DFT results

LuTaO4 (space group P2/c) (+2.4% uniaxial strain parallel to [010]) was studied in HSE06, where its maximum first-shell bond length around lutetium equals 3.104 Å and its average Poisson strain equals -0.478 %.